DFT results

crystal	symmetry	functional	remark	total spin moment [μB/formula unit]
BaSe₃	P4̄2₁m	r²SCAN	-	0.00
TiEuPrO₄	P2₁	r²SCAN+U	4f moments left out; the magnetic order is undecided	8.00